DFT results

HISS predicts that TaSnSe$_2$ (P6$_3$/mmc, no. 194) has a calculated band gap of 0.00 eV.

HSE06 hybrid DFT gives the (110) surface of NaCdSbS$_3$ (C2/c, no. 15) (thickness t = 8.5 Å) a calculated band gap of 1.27 eV.

sX-LDA gives BeCu$_2$SnSe$_4$ (Aem2, no. 39) a calculated band gap of 0.00 eV.

HSE06 hybrid DFT gives orthorhombic ZnGeN$_2$ (Pna2$_1$, no. 33) (structure relaxed at the r²SCAN level) a calculated band gap of 3.25 eV. When ZnGeN2 (Pna21) is measured, the band gap is 3.4 eV (vapor-liquid-solid grown, photoluminescence).

r2SCAN meta-GGA predicts that SrMoMnP2 (I-4m2) has a calculated band gap of 0.00 eV.

AM05 predicts that LaNiRuGe$_2$ (F222, no. 22) has a calculated band gap of 0.00 eV.

HSE06 hybrid DFT predicts that a random alloy of AgGaS1.792Se0.208 (I-42d) has a calculated band gap of 2.13 eV.

r²SCAN+rVV10 gives C$_{16}$H$_{16}$O$_5$ (P2$_1$, no. 4) a calculated band gap of 3.33 eV.

HSE06 hybrid DFT predicts that TlAgOsCl$_6$ (C2, no. 5) has a calculated band gap of 1.42 eV.

DFT (PBEsol) gives SrSe2 (C2/c) (remark: doubtful: differences from other cells or methods may come from unequal k-meshes, smearings or other settings) a calculated band gap of 0.28 eV.

r²SCAN+D3(BJ) gives Sn$_3$S$_5$Te (P3m1, no. 156) (at the lattice parameters of Zr$_3$S$_5$Te) a calculated band gap of 0.00 eV.

r2SCAN meta-GGA gives InAl5As4P2 (P3m1) (at 2 GPa) a calculated band gap of 1.84 eV.

HSE06 hybrid DFT gives RaGdFe$_2$O$_5$ (P4/mmm, no. 123) a calculated band gap of 1.49 eV.

r²SCAN+rVV10 predicts that HfV$_2$Se$_6$ (C2/m, no. 12) has a calculated band gap of 0.00 eV.

DFT (PBEsol) gives Ti$_3$Fe$_2$Ga (P4/mmm, no. 123) a calculated band gap of 0.00 eV.

HSE06 hybrid DFT gives Pb$_3$SnO$_6$ (R3, no. 146) a calculated band gap of 1.62 eV.